Compound	Space group	System	Theory	Remark	Result
monoclinic BaBi2O4	C2/m, #12	Lu-on-Ba substitution (LuBa)	a hydrogen-like model (on r2SCAN+rVV10's band mass)	a hydrogen-like estimate	donor level below the CBM (HSE06) 0.03 eV; distance of the deepest charge transition level from the closer band edge, calculated with HSE06 0.03 eV
orthorhombic Mg2InSbN4	Pmn21, #31	Zr-on-In substitution (ZrIn)	a hydrogen-like model (on r2SCAN's band mass)	a hydrogen-like estimate	donor level below the CBM (HSE06) 0.03 eV; distance of the deepest charge transition level from the closer band edge, calculated with HSE06 0.03 eV
monoclinic GaAlSe3	Cc, #9	Br-on-Se substitution (BrSe)	the study of a defect in HSE06 (with r2SCAN+rVV10's lattice and size correction)	-	donor level below the CBM (HSE06) 0.62 eV; EA − E_VBM of the defect (HSE06) 1.91 eV; distance of the deepest charge transition level from the closer band edge, calculated with HSE06 0.62 eV
monoclinic Mg6Se5S	C2/m, #12	Mo-on-Mg substitution (MoMg)	the study of a defect in HSE06 (with r2SCAN's lattice and size correction)	-	donor level below the CBM (HSE06) 0.18 eV; distance of the deepest charge transition level from the closer band edge, calculated with HSE06 0.18 eV
skippenite (Bi2TeSe2)	R-3m, #166	Bi antisite on the Se site (BiSe)	the study of a defect in HSE06 (with r2SCAN+rVV10's lattice and size correction)	-	donor level below the CBM (HSE06) 0.65 eV; EA − E_VBM of the defect (HSE06) 0.51 eV; distance of the deepest charge transition level from the closer band edge, calculated with HSE06 0.51 eV
α-Zn2V2O7	C2/c, #15	Co-on-vanadium substitution (Co(V))	the study of a defect in HSE06 (with r2SCAN's lattice and size correction)	-	donor level below the CBM (HSE06) 3.87 eV; EA − E_VBM of the defect (HSE06) 1.09 eV; distance of the deepest charge transition level from the closer band edge, calculated with HSE06 1.43 eV